Computed values

SevenNet-l3i5 (machine-learned potential) predicts that PbSnGe₂ in R3m has a unit-cell volume (hexagonal axes) of 374.1 Å³ and a number of atoms in the cell of 12.
DFT (r2SCAN) predicts that aluminum(III) oxide in P2₁/c has a unit-cell volume (40 atoms) of 386.0 Å³.
DFT (r2SCAN) gives ZrAlMoN3 in I4mm a unit-cell volume (Z = 2) of 123.1 Å³ and a volume per atom of 10.26 Å³.
rev-vdW-DF2 gives VSnS₂Se₂ in P-3m1 a unit-cell volume (6 atoms) of 130.0 Å³ and a volume per atom of 21.66 Å³.